monoclinic Br6Cs2RbTl (space group P2_1/c) was studied in r²SCAN+rVV10, where its distance to the convex hull equals 29 meV atom⁻¹, its E_coh per atom equals 2.84 eV/atom, its theoretical density equals 4.33 g/cm3 and its formation energy E_f calculated with spin–orbit coupling (SOC) equals -1.470 eV/atom.

Within HSE06, a F interstitial next to an Al-for-Hf substitution in monoclinic HfO2 (remark: Al_Hf–F_i can rearrange into a lower defect; shallow levels aren't counted) is found to have a q_min (most negative stable charge) of -2 e.

Within r²SCAN with HSE06 band edges, a Cl monovacancy in antiperovskite ClNa3O (optimal growth conditions for forming the defect) is found to have a defect formation energy at the valence band maximum (q = +1) of -2.31 eV, a defect formation energy at the valence band maximum (q = 0) of 0.52 eV and a defect formation energy at the valence band maximum (q = -1) of 3.98 eV.

Within r²SCAN, tetragonal Ag4Au4Pd(211) (space group I4/mmm) is found to have a surface energy σ of 1.14 J m⁻².

tetragonal Ga5HfNi2 (space group I4/mmm) was studied in r²SCAN, where its reflectance at 450 nm equals 52 %, its reflectance at 550 nm equals 55 %, its reflectance at 633 nm equals 58 % and its reflectance at 650 nm equals 59 %.

Within r²SCAN+D3(BJ), HfZr2S2Te4 (space group Cm) is found to have a Te–neighbour distance averaged over the 3 closest atoms of 2.898 angstrom.

tetragonal AlHf4In5 (space group P4/m) was studied in r²SCAN, where its lightness (L*) equals 76, its CIELAB a* equals 1, its b* equals -1 and its chroma C* equals 2.

hexagonal Si7Sr5 (space group P-62m) was studied in r²SCAN (remark: metallic, and in good metals electrons carry most of the heat), where its B/G equals 1.72, its speed of sound (longitudinal) equals 5.24 km s⁻¹, its transverse wave speed cT equals 3.00 km s⁻¹, its average elastic wave velocity vm equals 3.33 km s⁻¹, its Debye temperature equals 337 K and its minimum lattice thermal conductivity equals 0.72 W/mK.

F-43m GaN(111)A on R-3m YOF(0001) was studied in r²SCAN+rVV10 with HSE06 band edges, where its valence-band offset (GaN minus YOF) equals 1.57 eV and its conduction-band offset (GaN minus YOF) equals -2.08 eV.

Within r²SCAN, monoclinic Cr3Ni7 (space group C2/m) is found to have a Cr 3d PDOS at EF (states/eV/Cr atom) of 0.98 and a Ni 3d PDOS at EF (states/eV/Ni atom) of 1.10.

Within HSE06, a N-for-O substitution next to a Mg-for-Zn substitution in zincite (OZn) (remark: the host may rearrange around Mg_Zn–N_O(+3)) is found to have a spin magnetic moment in the +3 charge state of 2 Bohr magnetons.

Within r²SCAN+U, orthorhombic AmFeO3 (space group Pnma) is found to have a Nv at 300 K of 6.5e+19 cm⁻³, an energy separation to the next valence band of the same spin of 0.14 eV and a separation of the valence-band edges of the two spin channels of 1.51 eV.

Within PBEsol, tetragonal MgRe4Sc5 (space group P4/mmm) is found to have a net magnetization of 0.00 μ_B/atom.

tetragonal AgBa4Mg3 (space group P4/mmm) was studied in r²SCAN, where its volume per atom equals 39.9 Å³ per atom.

Within r²SCAN, ZrNiAl (space group P-62m) is found to have a volume per atom of 15.8 Å³ per atom.

Within vdW-DF-cx, orthorhombic F5LuSr (space group Immm) (cell parameters taken from SrScF5) is found to have a calculated energy gap of 5.81 eV.